Computed values

| Crystal | Space group | Theory | Remark | Energy per atom referenced to the Pm atomic arrangement [meV atom⁻¹] |
|---|---|---|---|---|
| Bi2 In1 Sn2 Tl1 | Cm, no. 8 | HSE06 hybrid DFT | doubtful: it includes the strain energy of another functional's geometry | -1.672 |